Computed values

SrTa₂O₆ (strontium metatantalate) (C2/m); r2SCAN shifted to the HSE06 gap; RI (long-wavelength limit) 1.90; optical permittivity ε_opt 3.62; refractive index at 589 nm 1.93; Δn (long-wavelength limit) 0.131; birefringence at a wavelength of 589 nm 0.139; ν_d 41
La₆HfSc₂ (C2/m), C2/m ordering, 67% unlike pairs; r2SCAN-L (remark: doubtful: it includes the strain energy of another functional's geometry); formation energy from the elements 0.15 eV atom⁻¹
CuAg₂Zn₄ (C2/m); r2SCAN meta-GGA; Cu–Zn nearest-neighbor distance 2.53 angstrom; Cu–Ag nearest-neighbor distance 2.68 angstrom
C₁₁H₁₈N₈O₃ (Pmn2₁); r2SCAN+rVV10; convex hull distance ΔE_hull 86 meV/atom; atomization energy per atom 4.68 eV atom⁻¹; mass per unit volume 1.43 g/cc
CaAg2Zn3 (P6/mmm); r2SCAN meta-GGA; reflectivity (450 nm) 56 %; reflectivity (550 nm) 74 %; reflectivity (633 nm) 77 %; reflectivity (650 nm) 78 %
WRuAl (P3₁12), in the WCuAl lattice; PBEsol+DMFT; highest long-lived on-site d-electron moment in the paramagnetic (PM) phase 0.107 μB; largest instantaneous d-shell moment m_inst 1.505 μB; quasiparticle mass renormalisation 1.097
Sm₂GaTe (Cmcm); r2SCAN meta-GGA; mass per unit volume 7.36 g/cc; energy above the lowest-energy combination of other phases 12 meV/atom; DOS(E_F) 0.51 per eV per atom
Co₅Si₃ (P6₃/mcm), neutral missing cobalt atom (V_Co) (8-fold site), 32-atom host supercell; r2SCAN meta-GGA; density of electronic states g(E) within roughly 0.4 eV on either side of the Fermi level 0.519 states/eV per atom; near-E_F spin polarization -39.58 %; total spin moment per cell 18.54 μB; maximum site-projected spin moment 1.288 μB
Sr6Te3SeS2 (C2/m), electrons; HSE06 + SOC; S (600 K, doping 1e+18 cm⁻³) -575 μV K⁻¹; S (600 K, doping 1e+19 cm⁻³) -378 μV K⁻¹; S (600 K, doping 1e+20 cm⁻³) -189 μV K⁻¹; S (600 K, doping 1e+21 cm⁻³) -51 μV K⁻¹
Ag₄Au₂Sn₃ (C2/m); r2SCAN meta-GGA; volume-normalised absorption cross-section of a small spherical particle in water over 400–700 nm 15 μm²/μm³; volume-normalised absorption cross-section of a small spherical particle in water over 700–1350 nm 4.2 μm²/μm³
amorphous HfAlSiON (25.8 at.% Hf, 7.9 at.% Al, 6 at.% Si, 30.2 at.% O and 30.2 at.% N); r2SCAN+rVV10 (remark: a learned potential made the glass); 300 K min. thermal conductivity (Cahill-Pohl) 0.99 W m-1 K-1; high-temperature k_min from the Cahill model 1.1 W m-1 K-1; compressional wave velocity 5.13 km/s; transverse sound speed c_T 2.77 km/s
(112) DyMn₂SiC surface (Cmcm); BEEF-vdW, on RPBE's structures; H adsorption energy (BEEF-vdW) -0.93 eV; N adsorption energy (BEEF-vdW) -1.53 eV; hydrogen adsorption energy minus nitrogen adsorption energy with the BEEF-vdW functional 0.60 eV